Simulation summary

Task: estimate the r2SCAN with spin-orbit coupling, by independent particles and with the shift to HSE06's gap, at long wavelengths result for ordered In0.5Al0.5S (space group P3m1) (gap: HSE06, wavelength: 589, thickness: 500).
Answer: long-wave refractive index by independent particles with spin-orbit coupling 2.62 and long-wave birefringence by independent particles with spin-orbit coupling 0.197